DFT results

| compound | space group | method | result |
|---|---|---|---|
| triclinic Ni2MnV3(PO4)6 | P1, No. 1 | r²SCAN+U shifted to the HSE06 gap | calculated energy difference ΔE (absorption onset minus band gap) 0.01 eV; E_onset (direct absorption, α = 10/μm) 1.65 eV; α at 589 nm (direct transitions only) 5.0 per μm; photovoltaic efficiency limit of a 0.5 μm film from direct optical transitions 24.9 % |
| cubic HgZrF6 | Fm-3m, No. 225 | DFT-HSE06 | calculated VBM–CBM gap 6.01 eV |
| monoclinic Tl2WI2Cl4 | C2/m, No. 12 | r²SCAN+U+rVV10 | magnitude of ms(W) with SOC 1.22 μ_B |
| tetragonal BaMgSbF | P4/nmm, No. 129 | DFT-r2SCAN | minimum optical phonon frequency ω_min at the Γ point (imaginary modes negative) 63.39 1/cm; average lattice thermal conductivity at 300 K 3.867 W/(m K); lattice contribution to the thermal conductivity normal to the c axis at 300 K 4.489 W/(m K); average κL at 300 K (isotopically pure) 3.951 W/(m K) |